DFT results

Task: estimate the DFT-PBEsol result for HfMn2Al5 (space group I4/mmm, #139).
Answer: cell volume V 235.1 Å³ and number of formula units Z 2

Q: What does PET-OMat-S (machine-learned potential) give for ZnAl3C3 (space group R3m, #160)?
A: The conventional cell volume (hexagonal axes) is 249.2 Å³ and the number of formula units Z is 3.

Task: estimate the optB88-vdW result for LuAlCl6 (space group C2, #5).
Answer: unit-cell volume 401.7 Å³, number of formula units Z 2 and volume per atom 25.10 Å³

Q: What does PET-OMat-S (machine-learned potential) give for BiGaTeO6 (space group P312, #149)?
A: The cell volume V (Z = 1) is 119.7 Å³.